First-principles data

crystal & symmetry & functional & result \\
\hline
BaPt2 & P6/mmm & DFT (r2SCAN) & ω$_p$ 1.13 eV; square root of the mean-square Fermi velocity 3.43 ×10⁵ m/s; interconnect figure of merit ρλ 165 ×10⁻¹⁶ Ω m²; smallest intraband plasma frequency 1.13 eV; ω$_p$,max 1.14 eV; ρλ product along the best axis 153 ×10⁻¹⁶ Ω m² \\
Ga$_2$In$_3$Sr$_3$ & Cmcm & DFT (r2SCAN) & 4p-projected electron count per Ga site in the occupied bands 2.6; centre of gravity of the occupied Ga 4p states with respect to the Fermi energy -2.33 eV \\